{"compound": "monoclinic C13H13F3O3S", "space_group": "Cc", "method": "r2SCAN+rVV10", "energy above the convex hull [meV per atom]": 268, "cohesion energy [eV atom⁻¹]": 4.78, "crystal density [g cm⁻³]": 1.53}
{"compound": "monoclinic AcHF10B2", "space_group": "P21/m", "method": "r2SCAN", "energy above the convex hull [meV per atom]": 0.0, "cohesion energy [eV atom⁻¹]": 5.25, "crystal density [g cm⁻³]": 3.86, "formation enthalpy with spin-orbit coupling [eV atom⁻¹]": -3.316}
{"compound": "NaC6O2Br4", "space_group": "P21/c", "method": "r2SCAN+rVV10", "energy above the convex hull [meV per atom]": 324, "cohesion energy [eV atom⁻¹]": 4.81, "crystal density [g cm⁻³]": 3.26}
{"compound": "Fr2(OH)Br", "space_group": "P21/m", "method": "r2SCAN+rVV10", "energy above the convex hull [meV per atom]": 24, "crystal density [g cm⁻³]": 5.75, "formation enthalpy with spin-orbit coupling [eV atom⁻¹]": -1.621}
{"compound": "Sc2S3", "space_group": "R-3", "experiment": "Sc2S3 (Fddd): cohesive energy 5.71 eV per atom (heats of formation), density 2.897 g/cm³ (directly measured density)", "method": "r2SCAN", "energy above the convex hull [meV per atom]": 22, "cohesion energy [eV atom⁻¹]": 5.56, "crystal density [g cm⁻³]": 2.84}
{"compound": "Cs2Rb2BeSb2", "space_group": "R-3m", "method": "r2SCAN+rVV10", "energy above the convex hull [meV per atom]": 9, "cohesion energy [eV atom⁻¹]": 2.31, "crystal density [g cm⁻³]": 3.49, "formation enthalpy with spin-orbit coupling [eV atom⁻¹]": -0.495}
{"compound": "orthorhombic potassium lanthanum chloride KLa2Cl7", "space_group": "Cmmm", "method": "r2SCAN+rVV10", "energy above the convex hull [meV per atom]": 120, "cohesion energy [eV atom⁻¹]": 4.51, "crystal density [g cm⁻³]": 2.78}
{"compound": "monoclinic potassium cadmium beryllium fluoride KCdBe2F8", "space_group": "C2/m", "method": "r2SCAN", "energy above the convex hull [meV per atom]": 50, "cohesion energy [eV atom⁻¹]": 4.24, "crystal density [g cm⁻³]": 3.59}
{"compound": "rhombohedral rubidium barium magnesium fluoride RbBa2Mg2F9", "space_group": "R3m", "method": "r2SCAN", "energy above the convex hull [meV per atom]": 11, "cohesion energy [eV atom⁻¹]": 5.03, "crystal density [g cm⁻³]": 4.79}
{"compound": "trigonal Sb3TeI7", "space_group": "P3m1", "method": "r2SCAN+rVV10", "energy above the convex hull [meV per atom]": 6, "cohesion energy [eV atom⁻¹]": 2.25, "crystal density [g cm⁻³]": 5.27, "formation enthalpy with spin-orbit coupling [eV atom⁻¹]": -0.318}
{"compound": "orthorhombic Cu2GeSe2S", "space_group": "Cmc21", "method": "r2SCAN", "energy above the convex hull [meV per atom]": 34, "cohesion energy [eV atom⁻¹]": 3.59, "crystal density [g cm⁻³]": 5.29}
{"compound": "tetragonal PdRb5O2I", "space_group": "P4/mmm", "method": "r2SCAN+rVV10", "energy above the convex hull [meV per atom]": 42, "cohesion energy [eV atom⁻¹]": 2.86, "crystal density [g cm⁻³]": 3.96, "formation enthalpy with spin-orbit coupling [eV atom⁻¹]": -1.104}
{"compound": "monoclinic lanthanum zinc titanium oxide La2ZnTiO6", "space_group": "P21/c", "method": "r2SCAN", "energy above the convex hull [meV per atom]": 0.0, "cohesion energy [eV atom⁻¹]": 6.38, "crystal density [g cm⁻³]": 6.54}
{"compound": "trigonal barium yttrium molybdenum oxide Ba3Y2MoO9", "space_group": "P-3m1", "method": "r2SCAN", "energy above the convex hull [meV per atom]": 9, "cohesion energy [eV atom⁻¹]": 6.22, "crystal density [g cm⁻³]": 5.93}
{"compound": "trigonal ordered Cs1.5K0.5CoCl4", "space_group": "P-3m1", "method": "r2SCAN+U+rVV10", "energy above the convex hull [meV per atom]": 38, "crystal density [g cm⁻³]": 3.05}
{"compound": "triclinic C8H12FN7O3", "space_group": "P-1", "method": "r2SCAN+rVV10", "energy above the convex hull [meV per atom]": 121, "cohesion energy [eV atom⁻¹]": 4.72, "crystal density [g cm⁻³]": 1.70}
{"compound": "MgNi3F8", "space_group": "R-3m", "method": "r2SCAN+U+rVV10", "energy above the convex hull [meV per atom]": 106, "crystal density [g cm⁻³]": 4.36}
{"compound": "triclinic NaClO4·2H2O", "space_group": "P-1", "method": "r2SCAN+rVV10", "energy above the convex hull [meV per atom]": 32, "cohesion energy [eV atom⁻¹]": 3.29, "crystal density [g cm⁻³]": 2.05}
{"compound": "monoclinic Rb3SbAt", "space_group": "C2/m", "method": "r2SCAN+rVV10", "energy above the convex hull [meV per atom]": 23, "crystal density [g cm⁻³]": 4.06, "formation enthalpy with spin-orbit coupling [eV atom⁻¹]": -0.868}
{"compound": "monoclinic C8H10N4OS2", "space_group": "P21", "method": "r2SCAN+rVV10", "energy above the convex hull [meV per atom]": 255, "cohesion energy [eV atom⁻¹]": 4.59, "crystal density [g cm⁻³]": 1.59}
{"compound": "tetragonal sodium gold hydride Na2AuH5", "space_group": "I4mm", "method": "r2SCAN", "energy above the convex hull [meV per atom]": 39, "cohesion energy [eV atom⁻¹]": 2.31, "crystal density [g cm⁻³]": 4.15, "formation enthalpy with spin-orbit coupling [eV atom⁻¹]": -0.169}
{"compound": "tetragonal rubidium barium uranium oxide Rb2BaU2O7", "space_group": "I4/mmm", "method": "r2SCAN+U", "energy above the convex hull [meV per atom]": 0.0, "crystal density [g cm⁻³]": 6.78}
{"compound": "Li4TbDy3Te8", "space_group": "R-3m", "method": "r2SCAN+rVV10", "remark": "4f levels left out", "energy above the convex hull [meV per atom]": 0.0, "crystal density [g cm⁻³]": 6.21, "formation enthalpy with spin-orbit coupling [eV atom⁻¹]": -1.512}
{"compound": "rhombohedral potassium promethium indium iodide KPmIn2I6", "space_group": "R3", "method": "r2SCAN+rVV10", "remark": "4f levels left out", "energy above the convex hull [meV per atom]": 67, "crystal density [g cm⁻³]": 4.30, "formation enthalpy with spin-orbit coupling [eV atom⁻¹]": -1.131}